HSE06 hybrid DFT run on 4H-SiC [P63mc], F on C's site next to Ti on Si's site (remark: shallow levels aren't counted) finished: highest stable charge state = 3 e, most negative thermodynamically stable charge state = -1 e
HSE06 hybrid DFT run on α-Al2O3 [R-3c], Mg on Al's site next to Zn on Al's site (remark: shallow levels aren't counted) finished: highest stable charge state = 1 e, most negative thermodynamically stable charge state = -2 e